DFT results

MgSc₂Rh (space group P4/mmm) by vdW-DF3-opt2 => cell volume (Z = 1) 78.65 Å³
ScAuZnAl (space group F4̄3m) by PET-OMAD-S (machine-learned potential) => conventional cell volume (Z = 4) 264.7 Å³
α-cristobalite GeO₂ by MACE-MPA-0+D3(BJ) (machine-learned potential) => unit cell volume (Z = 4) 178.9 Å³, volume per atom 14.91 Å³
Gd₄TiO₄Se₄ (space group C2/m) by DFT-r2SCAN => conventional cell volume 512.2 Å³, number of atoms in the cell 26
Cs₂RbInF₆ (space group Fm3̄m) by DFT (LDA) => cell volume 786.7 Å³, number of formula units Z 4
tetragonal NaTaO₃ by PET-MAD-S 1.6+D3(BJ) (machine-learned potential) => unit-cell volume 117.4 Å³, number of atoms in the cell 10
AgCd₂GaSe₄ (space group I4̄2m) by DFT-PBEsol => volume of the unit cell (Z = 2) 418.6 Å³
α-NiMoO₄ (space group C2/m) by DFT-r2SCAN => volume of the conventional unit cell (Z = 8) 582.6 Å³
BTe (space group Fmm2) by HSE06+D3 => unit cell volume (16 atoms) 333.9 Å³, volume per atom 20.87 Å³
pyrite-type MgSe₂ (space group Pa3̄) by rSCAN => cell volume 271.0 Å³, number of atoms in the cell 12
ScGaN2 (space group R-3m) by PET-OMat-S (machine-learned potential) => volume of the conventional unit cell (hexagonal axes) 128.1 Å³, number of formula units Z 3, volume per atom 10.67 Å³
TaPtSi (space group F4̄3m) by vdW-DF-cx => unit cell volume 213.3 Å³, number of formula units Z 4
Sn3TeS3Se2 (space group P3m1) by r²SCAN+D3(BJ) => volume of the conventional unit cell 230.4 Å³, number of formula units Z 1, volume per atom 25.60 Å³
LaRuP (space group P63/mmc) by WC => volume of the unit cell 120.6 Å³, number of atoms in the cell 6
LaHf₂Ni (space group P4/mmm) by PET-OMat-S (machine-learned potential) => cell volume 86.03 Å³, number of atoms in the cell 4, volume per atom 21.51 Å³
ScZr₂N₃ (space group P3̄m1) by DFT-PBEsol => unit cell volume (6 atoms) 69.42 Å³, volume per atom 11.57 Å³
BaSrAgGe₃ (space group Fmmm) by DFT-r2SCAN => unit cell volume (48 atoms) 1286 Å³, volume per atom 26.79 Å³
Mn3Ni2Cu4Al3 (space group P-3m1) by DFT-r2SCAN => cell volume V 150.7 Å³, number of atoms in the cell 12, volume per atom 12.56 Å³
K₃Sc₂UTe₆ (space group C2/m) by r²SCAN+rVV10 => cell volume 808.6 Å³, number of atoms in the cell 24
AuAl (space group P4/nmm) by optB88-vdW => unit cell volume 69.67 Å³, number of atoms in the cell 4, volume per atom 17.42 Å³
Li2BaGa2O2N2 (space group P42/m) by DFT (LDA) => unit cell volume 212.2 Å³, number of formula units Z 2, volume per atom 11.79 Å³
ZrCoAl₂ (space group Cmcm) by DFT-r2SCAN => conventional cell volume 249.1 Å³, number of formula units Z 4, volume per atom 15.57 Å³
C₂H₅FeN₂O₂S (space group P2₁/c) by r²SCAN+rVV10 => cell volume V 579.8 Å³, number of formula units Z 4
Ti₂Cu₃Al (space group Cmmm) by HSE12s (remark: doubtful: it relaxed to a cell whose proportions differ from the given one's by over 8%) => unit cell volume 171.7 Å³, number of formula units Z 2
LuScS2Br2 (space group Pmm2) by SCAN+rVV10 => volume of the unit cell 159.1 Å³, number of atoms in the cell 6, volume per atom 26.52 Å³
Sc₆TeO₁₂ (space group R3̄) by DFT-r2SCAN => conventional cell volume (hexagonal axes) 647.7 Å³, number of atoms in the cell 57
CoPtNi₂Si₄ (space group Pm) by MACE-MPA-0 (machine-learned potential) => unit-cell volume (Z = 1) 102.4 Å³
GaAlO₃ (space group R32) by r²SCAN+rVV10 => conventional cell volume (hexagonal axes) 270.6 Å³, number of atoms in the cell 30
YTh3N4 (space group Pm-3m) by DFT-PBEsol => cell volume V 130.5 Å³, number of atoms in the cell 8
Hf₄IrAs (space group P4/mcc) by DFT-PBEsol => cell volume V 228.2 Å³, number of atoms in the cell 12
TiCo₆Al (space group P4/mmm) by DFT-r2SCAN => unit cell volume (Z = 1) 92.08 Å³
ordered MoTe₀.₂₅S₀.₂₅Se₁.₅ (space group Cm) by MACE-MPA-0+D3(BJ) (machine-learned potential) => volume of the unit cell (24 atoms) 494.1 Å³, volume per atom 20.59 Å³